Simulation summary

| Compound | Symmetry | System | Theory | Result |
|---|---|---|---|---|
| KBi | P21/c | - | r²SCAN+rVV10 | energy above the ground-state hull 0.0 meV atom⁻¹; cohesion energy 2.21 eV/atom; density ρ 5.22 g cm⁻³; DFT+SOC formation energy -0.486 eV/atom |
| Al2BAs3 | P3m1 | -0.5% [0001] uniaxial strain | r2SCAN meta-GGA | average lateral strain 0.108 % |
| TiIrPdAl | F-43m | - | r2SCAN meta-GGA | Ti 3d PDOS at EF (states/eV/Ti atom) 0.97; Ir 5d PDOS at EF (states/eV/Ir atom) 0.42; Pd 4d PDOS at EF (states/eV/Pd atom) 0.42; Al 3p PDOS at EF (states/eV/Al atom) 0.32 |
| Sc3ZrRh | C2/m | - | r2SCAN meta-GGA | principal component of the electric field gradient at the zirconium site -4.45 ×10²¹ V/m²; ηQ(Zr) 0.61; absolute value of the nuclear quadrupole coupling constant of zirconium 18.9 MHz; highest nuclear quadrupole resonance frequency of zirconium 5.35 MHz; principal component of the electric field gradient at the rhodium site -4.38 ×10²¹ V/m²; ηQ(Rh) 0.02 |